Computed values

| crystal | space group | functional | average electron effective mass [mₑ] |
|---|---|---|---|
| TbVO4 | I4_1/amd | r²SCAN | 1.20 |
| Ba2DyAg5S6 | C2/m | r²SCAN | 0.56 |